Calculated properties

According to DFT-PBEsol, trigonal CaAl₂Si₂O₈ in P3̄ has a unit cell volume (Z = 1) of 167.2 Å³.
According to optB88-vdW, rhombohedral SrHg₂As₂ in R3̄m has a volume of the conventional unit cell (hexagonal axes) of 425.4 Å³ and a number of atoms in the cell of 15.
At the DFT-PBEsol level, tetragonal NbRu in P4/nmm shows a cell volume V (4 atoms) of 62.58 Å³.
According to PBE+D3, tetragonal Tl₄PbTe₃ in I4/mcm has a volume of the unit cell (32 atoms) of 1024 Å³.
According to r²SCANh, cubic LaTaTcO₆ in F4̄3m has a conventional cell volume (Z = 4) of 482.4 Å³.
At the r²SCAN+rVV10 level, monoclinic CaMg₂SnCl₈ in P2/m shows a cell volume V of 298.1 Å³, a number of atoms in the cell of 12 and a volume per atom of 24.84 Å³.
According to HSE06+D3, rhombohedral GaGeSe in R3̄m has a unit-cell volume (hexagonal axes, Z = 6) of 420.1 Å³ and a volume per atom of 23.34 Å³.
At the DFT (LDA) level, tetragonal BaTiO₂S in P4/mmm shows a cell volume V of 77.27 Å³ and a number of formula units Z of 1.